Calculated properties

| Crystal | Symmetry | Case | Functional | Result |
|---|---|---|---|---|
| VGaCuO₅ | No. 62 | transition: Néel | HSE06 fit to orders | mean-field Néel temperature by the fit to orders in HSE06 30 K; Curie-Weiss temperature by the fit to orders in HSE06 -28 K; magnon bandwidth by the fit to orders in HSE06 16 meV; magnon speed by the fit to orders in HSE06 7.5 km/s |
| V₂SiO₅ | No. 70 | transition: Néel | HSE06 fit to orders | mean-field Néel temperature by the fit to orders in HSE06 529 K; Curie-Weiss temperature by the fit to orders in HSE06 -476 K; magnon bandwidth by the fit to orders in HSE06 144 meV; magnon speed by the fit to orders in HSE06 39.6 km/s |
| RuNaO₃ | No. 148 | transition: Néel | HSE06 fit to orders | mean-field Néel temperature by the fit to orders in HSE06 611 K; Curie-Weiss temperature by the fit to orders in HSE06 -679 K |